Ca2CoGa2 (space group C2/m); DFT (r2SCAN); energy above hull 99 meV/atom; cohesive energy 3.24 eV/atom; states at Fermi level 0.49 per eV per atom; unenhanced Sommerfeld coefficient 5.80 mJ/(mol K²); density 4.25 g/cm³